HfZrAg₂ (space group P4mm, no. 99) by r²SCAN => compression modulus 121 GPa
Cs₅AgO₂Te (space group P4/mmm, no. 123) by r²SCAN+rVV10 => energy above the convex hull 24 meV per atom, E_coh 2.85 eV/atom, ρ_calc 4.52 g/cc, formation enthalpy with spin-orbit coupling -1.155 eV/atom
xenon fluoride nitrate (XeNO₃F) (space group P2₁/c, no. 14) by r²SCAN+rVV10 => F 2p electron count per atom (filled states) 5.5, mean energy of the filled fluorine 2p states measured from the valence band edge -2.70 eV
hexagonal barium titanate, Ti-site Nb, 2a position with (x, y, z) = (0, 0, 0) by DD-RSH-CAM (remark: further charges may be stable; The perfect crystal gains by a distortion that a defect or a carrier set off in another calculation, so it is probably unstable at 0 K, and these numbers are for the undistorted form) => (1+/0) defect level above the top of the valence band 4.04 eV